Computed values

When monoclinic MgBeGeSiN4 (space group Pc) is calculated with DFT (r2SCAN), the hydrostatic piezoelectric charge coefficient is 1.1 pC/N, the largest shear piezoelectric strain constant is 5.1 pC/N and the maximum thickness-shear mode (TSM) coupling k² is 4.3 %.